First-principles data

r2SCAN+U predicts that As1 Mn1 O6 Pd1 [C2/c] has a volume of the conventional unit cell of 364.0 Å³ and a number of formula units Z of 4. HSE06 gives Ge1 S1 Sc6 Te4 [C2/m] a cell volume of 558.5 Å³ and a number of formula units Z of 2.